Within r²SCAN+rVV10, ordered Hg0.5Cd0.5Te [I-42d, No. 122] (for T = 300 K) is found to have a cubic-to-harmonic force ratio in percent at classical thermal displacements of 26, a four-phonon scattering as a percentage of all scattering of heat-carrying phonons of 41 and a Wigner coherence term as a percentage of total κ_L of 15. Within GW (G0W0 from r²SCAN), ordered Mg0.5Cd0.5S0.5Se0.5 [P3m1, No. 156] (biaxial ε_∥ = +1%, (0001) plane) is found to have a computed minimum vertical band gap of 2.560 eV. Within HSE06, C7H6Cu2I2N2 [P21/c, No. 14] is found to have a computed E_gap of 3.61 eV. Within r²SCAN, TaWC2 [P63/mmc] is found to have a magnetic moment per atom of 0.00 Bohr magnetons per atom. Within r²SCAN, with independent particles, SnRh3Mg3 [R3m, No. 160] is found to have a film extinction coefficient at 193 nm of 1.34 and a n_film(193 nm) of 1.38. Within HSEsol, Ru2Ta16C9 [C2/m, No. 12] (middle dopant pair) (remark: doubtful: it includes the strain energy of another functional's geometry) is found to have a binding energy E_b of the defect pair (negative for attraction) of -0.169 eV. Bi3Pd3Y [P63mc, No. 186] was studied in r²SCAN+rVV10, where its heat of formation equals -0.50 eV/atom. BeLiCsH4 [P21/m, No. 11] was studied in r²SCAN, where its minimum Be–H interatomic distance equals 1.43 Å, its minimum Li–H interatomic distance equals 1.80 Å and its minimum Cs–H interatomic distance equals 3.00 Å. Within LDA, Pb4GeSn3 [Cmm2] is found to have a heat of formation of 0.15 eV/atom. AlFeW [I4mm, No. 107] was studied in r²SCAN, where its 450 nm reflectance equals 52 %, its 550 nm reflectance equals 50 %, its 633 nm reflectance equals 52 % and its 650 nm reflectance equals 53 %. Within r²SCAN, wurtzite MnO [P63mc, No. 186] is found to have a largest e_33 over all crystal orientations of 0.81 C/m², a maximum longitudinal piezoelectric coefficient d_33 of 16.4 pC/N, a largest shear component of the piezoelectric tensor d_ij of 24.4 pC/N, a hydrostatic charge constant (d_h) of 1.7 pC/N, a minimum principal converse piezoelectric coefficient d with the field along the polar axis of -14.5 pC/N and a max. clamped-film piezoelectric constant e31,f of 1.06 C/m². C4H6PtS6 [P21/c] was studied in r²SCAN+rVV10, where its m_h at 4° to the (100) plane normal equals 1.1 m_0, its effective hole mass along a direction tilted 4° from the c axis equals 3.6 m_0 and its hole effective mass along the b axis equals 5.8 m_0. Within r²SCAN, Sc4Hf2TlIn [P4/mmm] (+1.5% biaxial strain in the (001) plane) is found to have an a-axis lattice constant of 3.357 Å, a c-axis lattice parameter of 32.78 Å, a crystallographic density D_x of 7.695 g cm⁻³, a ⟨d_NN⟩ of 3.124 Å, a minimum first-shell distance around Hf of 3.157 Å and a distance from hafnium to the furthest atom in its first coordination sphere of 3.357 Å. Al5ZrNa2Si2 [I4/mmm, No. 139] was studied in r²SCAN+rVV10, where its heat of formation equals -0.13 eV/atom. Within r²SCAN + SOC, mobile electrons in GeAs2O7 [P-1, No. 2] is found to have a Seebeck coefficient at 900 K and a carrier concentration of 1e+18 cm⁻³ of -535 μV K⁻¹, a Seebeck coefficient at 900 K and a carrier concentration of 1e+19 cm⁻³ of -338 μV K⁻¹ and a Seebeck coefficient at 900 K and a carrier concentration of 1e+20 cm⁻³ of -156 μV K⁻¹. Pt6FeNb [P4/mmm, No. 123] was studied in r²SCAN, where its plasma frequency ω_p equals 2.41 eV, its RMS Fermi velocity equals 2.68 ×10⁵ m/s, its figure of merit ρ_0λ equals 25.6 ×10⁻¹⁶ Ω m², its smallest principal plasma frequency equals 2.31 eV, its plasma frequency along the direction where it is highest equals 2.61 eV and its ρλ along the most favorable axis equals 21.3 ×10⁻¹⁶ Ω m². CoPtSn4 [R-3m] was studied in r²SCAN, where its cell volume per atom equals 20.9 Å^3/atom. Bi2Si3O9 [P63/m] (at 2 GPa) was studied in DD-RSH-CAM, where its computed minimum vertical band gap equals 6.394 eV. Within r²SCAN, PtY2Si3 [Imm2, No. 44] is found to have a 450 nm reflectance of 48 %, a 550 nm reflectance of 47 %, a 633 nm reflectance of 47 % and a 650 nm reflectance of 48 %. alpha-AlLuB4 was studied in r²SCAN, where its bulk modulus B equals 188 GPa. Within HISS, Sr2Ir3Rh [R-3m] is found to have a computed E_gap of 0.00 eV. BaLa2ThB4O12 (110) [P-1, No. 2] was studied in r²SCAN, where its surface ionization potential (IP) equals 5.88 eV. skutterudite IrAs3 was studied in r²SCAN0, where its heat of formation equals -0.65 eV/atom. Zn2Ga [Cmcm] was studied in r²SCAN, where its CIELAB lightness equals 94, its redness (a*) equals -1, its b* value equals -3 and its chroma in the CIE L*a*b* colour space equals 3.